Calculations on NaSm3GeS7 (space group P63) with r2SCAN yield a highest linear electro-optical (Pockels) coefficient of 1.45 pm/V, a (n³r)_max of 24.0 pm/V and a largest electro-optic n³r normalised to the permittivity along the field of 1.26 pm/V.

Calculations on La(CO3)F (space group P-62m) with r2SCAN yield a highest linear electro-optical (Pockels) coefficient of 2.60 pm/V, a (n³r)_max of 13.3 pm/V and a largest electro-optic n³r normalised to the permittivity along the field of 1.05 pm/V.

With r2SCAN, we obtain for monoclinic Na2S4O6·2H2O (space group C2, #5) a highest linear electro-optical (Pockels) coefficient of 2.75 pm/V, a (n³r)_max of 11.1 pm/V and a largest electro-optic n³r normalised to the permittivity along the field of 2.11 pm/V.

Calculations on rhombohedral Zn3GaRhO6 (space group R3m, #160) with r2SCAN yield a highest linear electro-optical (Pockels) coefficient of 0.75 pm/V, a (n³r)_max of 8.41 pm/V and a largest electro-optic n³r normalised to the permittivity along the field of 0.84 pm/V.

Calculations on triclinic In4Sn3O12 (space group P1, #1) with r2SCAN yield a highest linear electro-optical (Pockels) coefficient of 1.83 pm/V, a (n³r)_max of 16.9 pm/V and a largest electro-optic n³r normalised to the permittivity along the field of 0.94 pm/V.